First-principles data

In3AlAs3P in R3m
functional: LDA
cell volume (hexagonal axes): 613.4 Å³
number of formula units Z: 3
volume per atom: 25.56 Å³

In2Se3 in I41/amd
functional: r2SCAN+rVV10
cell volume (80 atoms): 2171 Å³

ZrCo₃B₂ in P6/mmm
functional: r2SCAN
cell volume (Z = 1): 60.90 Å³

PdZn₇Ge₈As₁₂P₄ in P1
functional: r2SCAN
volume of the conventional unit cell: 698.6 Å³
number of formula units Z: 1

CaNi2Si2 in I4/mmm
functional: r2SCAN
volume of the unit cell: 151.3 Å³
number of atoms in the cell: 10
volume per atom: 15.13 Å³

Cu₆Sn in R3̄m
functional: PET-OMAD-S (machine-learned potential)
volume of the conventional unit cell (hexagonal axes, 21 atoms): 269.2 Å³

rock-salt BaS in Fm-3m
functional: revPBE+D3
unit cell volume: 265.1 Å³
number of formula units Z: 4
volume per atom: 33.13 Å³

MnPd2In in Fm-3m
functional: r2SCAN
unit cell volume (Z = 4): 259.2 Å³
volume per atom: 16.20 Å³

TaCrC₂ in P6̄m2
functional: PBE
cell volume V (4 atoms): 46.83 Å³

α-NaFeO2-type SrHfN2 in R-3m
functional: PBEsol
conventional cell volume (hexagonal axes, Z = 3): 167.6 Å³

Ti5Co2AgC5 in Pmma
functional: PBEsol
cell volume V: 278.2 Å³
number of formula units Z: 2

Ta4NiB in P4/mcc
functional: r2SCAN
cell volume (Z = 2): 173.9 Å³